DFT results

Task: estimate the r2SCAN meta-GGA result for CaNi4Ge6 (I-42m).
Answer: minimum nickel–germanium bond distance d$_{min}$ 2.27 Å and minimum calcium–nickel bond distance d$_{min}$ 3.11 Å

Task: estimate the r2SCAN+U result for Li4CoFeO6 (P1).
Answer: minimum cobalt–oxygen bond distance d$_{min}$ 1.82 Å, minimum iron–oxygen bond distance d$_{min}$ 1.87 Å and minimum lithium–oxygen bond distance d$_{min}$ 1.97 Å

Q: What does r2SCAN meta-GGA give for Na2MgF4 (Pbam)?
A: The minimum magnesium–fluorine bond distance d$_{min}$ is 1.95 Å and the minimum sodium–fluorine bond distance d$_{min}$ is 2.27 Å.

Q: What does r2SCAN+rVV10 give for ordered La$_3$SnTe$_{0.5}$Se$_{1.5}$ (C2/m, monoclinic)?
A: The minimum lanthanum–selenium bond distance d$_{min}$ is 3.08 Å, the minimum lanthanum–tin bond distance d$_{min}$ is 3.15 Å and the minimum lanthanum–tellurium bond distance d$_{min}$ is 3.24 Å.

Task: estimate the r2SCAN meta-GGA result for Fe$_4$Ni$_5$Pt$_2$ (C2/m, monoclinic).
Answer: minimum iron–nickel bond distance d$_{min}$ 2.36 Å and minimum iron–platinum bond distance d$_{min}$ 2.53 Å

Q: What does r2SCAN+rVV10 give for CsKSnSeS$_2$ (C2/m, monoclinic)?
A: The minimum tin–sulfur bond distance d$_{min}$ is 2.34 Å, the minimum tin–selenium bond distance d$_{min}$ is 2.46 Å, the minimum potassium–sulfur bond distance d$_{min}$ is 3.11 Å and the minimum cesium–sulfur bond distance d$_{min}$ is 3.53 Å.

Task: estimate the r2SCAN meta-GGA result for RhPd$_3$As$_8$ (R$\bar{3}$, rhombohedral).
Answer: distance between nearest arsenic atoms 2.41 Å, minimum rhodium–arsenic bond distance d$_{min}$ 2.46 Å and minimum palladium–arsenic bond distance d$_{min}$ 2.51 Å

Q: What does r2SCAN meta-GGA give for ordered Y$_5$Ge$_{1.5}$Si$_{1.5}$ (P$\bar{6}$2m, hexagonal)?
A: The minimum yttrium–silicon bond distance d$_{min}$ is 2.91 Å and the minimum yttrium–germanium bond distance d$_{min}$ is 2.92 Å.

Q: What does r2SCAN+rVV10 give for CuTa$_2$S$_6$ (C2/m, monoclinic)?
A: The minimum copper–sulfur bond distance d$_{min}$ is 2.27 Å and the minimum tantalum–sulfur bond distance d$_{min}$ is 2.48 Å.

Task: estimate the r2SCAN+rVV10 result for Tl$_2$CaPbI$_6$ (R3, rhombohedral).
Answer: minimum calcium–iodine bond distance d$_{min}$ 3.10 Å, minimum lead–iodine bond distance d$_{min}$ 3.19 Å and minimum thallium–iodine bond distance d$_{min}$ 3.46 Å

Task: estimate the r2SCAN meta-GGA result for KNa4Pd3F12 (Im-3).
Answer: minimum palladium–fluorine bond distance d$_{min}$ 1.96 Å, minimum sodium–fluorine bond distance d$_{min}$ 2.25 Å and minimum potassium–fluorine bond distance d$_{min}$ 2.97 Å

Task: estimate the r2SCAN meta-GGA result for CsBeUN3 (P21/m).
Answer: minimum beryllium–nitrogen bond distance d$_{min}$ 1.67 Å, minimum uranium–nitrogen bond distance d$_{min}$ 2.11 Å and minimum cesium–nitrogen bond distance d$_{min}$ 3.20 Å